## NbHf3O8 in P2/m
PBEsol results
unit-cell volume (12 atoms): 147.2 Å³
volume per atom: 12.26 Å³

## antiperovskite Fe3PdN
rVV10 results
volume of the conventional unit cell: 58.55 Å³
number of formula units Z: 1

## LiPd2Cd in P4/mmm
r2SCAN results
volume of the conventional unit cell (4 atoms): 61.84 Å³

## C20H13Br2As in P-1
rVV10 results
conventional cell volume: 830.5 Å³
number of atoms in the cell: 72

## VMoNi8 in P4/m
HSE06 results
unit cell volume (Z = 1): 109.9 Å³

## AgCuAl2S4 in I-42m
SevenNet-l3i5 (machine-learned potential) results
unit cell volume: 322.0 Å³
number of atoms in the cell: 16
volume per atom: 20.12 Å³

## SnSe in P21/m
r²SCAN+rVV10 results
cell volume V (Z = 2): 107.2 Å³

## TaPd in P4/nmm
HSE12s results
unit cell volume (Z = 2): 65.20 Å³
volume per atom: 16.30 Å³

## Co2VSi in Fm-3m
r2SCAN results
cell volume V: 178.6 Å³
number of atoms in the cell: 16
volume per atom: 11.16 Å³

## Pb4Nb2O9 in P-3m1
SCAN results
cell volume V (15 atoms): 237.5 Å³

## ordered W0.75Mo0.25TiSi2 in Pm
r2SCAN results
volume of the unit cell: 229.5 Å³
number of atoms in the cell: 16

## Ba2ZnBi2 in Ibam
PET-MAD-S 1.6+D3(BJ) (machine-learned potential) results
cell volume V (Z = 4): 745.7 Å³
volume per atom: 37.28 Å³

## Co2FeAl in I4/mmm
r2SCAN results
conventional cell volume: 90.59 Å³
number of formula units Z: 2

## Y4SnSbS2 in P2/m
PBEsol results
volume of the unit cell (Z = 1): 195.3 Å³

## ordered W0.75Mo0.25O3 in I4mm
PET-MAD-S 1.6 (machine-learned potential) results
unit cell volume (32 atoms): 447.8 Å³

## Ga2TiS5 in Pm
r²SCAN+rVV10 results
volume of the conventional unit cell (Z = 10): 1646 Å³
volume per atom: 20.58 Å³

## Cs3RbTlBr5 in P1
r2SCAN results
unit cell volume (10 atoms): 451.5 Å³

## Hg2B5O9Cl·H2O in P1
PBEsol results
unit cell volume (Z = 1): 213.6 Å³
volume per atom: 10.68 Å³

## LaY3P4 in Pm-3m
r2SCAN results
volume of the conventional unit cell: 193.8 Å³
number of atoms in the cell: 8

## HfTi2NiSi4 in Pm
r2SCAN results
volume of the conventional unit cell: 116.7 Å³
number of formula units Z: 1

## CrF3 in R-3c
r²SCAN+U results
conventional cell volume (hexagonal axes): 278.6 Å³
number of formula units Z: 6

## Ta3O6N in C2/m
r²SCAN+rVV10 results
volume of the conventional unit cell: 826.2 Å³
number of atoms in the cell: 60
volume per atom: 13.77 Å³

## Er2P3N7 in P-42_1m
r2SCAN results
unit-cell volume (24 atoms): 266.6 Å³

## LiScTiCoCu2Al3 in Pm
HSE06 results
cell volume V: 131.4 Å³
number of atoms in the cell: 9

## Ca7AgZn8O16 in Pm
r²SCANh results
volume of the unit cell: 381.4 Å³
number of formula units Z: 1

## ScHfZr2N in P4/mmm
r2SCAN results
cell volume (5 atoms): 94.20 Å³

## Ba3Zn2As4 in C2/m
PBEsol results
unit-cell volume (Z = 2): 486.1 Å³

## LaOs2Al2B in P4/mmm
r2SCAN results
volume of the conventional unit cell (6 atoms): 101.2 Å³
volume per atom: 16.87 Å³

## BaTl2 in P6_3/mmc
PBEsol results
unit cell volume (6 atoms): 199.8 Å³

## MnTcSi14N32 in P-1
r2SCAN results
unit cell volume (48 atoms): 361.9 Å³
volume per atom: 7.540 Å³

## ZrMoN in Pmn2_1
HSE06 results
conventional cell volume (Z = 2): 81.16 Å³

## CuBe4Zn3P5 in Imm2
r2SCAN results
conventional cell volume (Z = 2): 391.3 Å³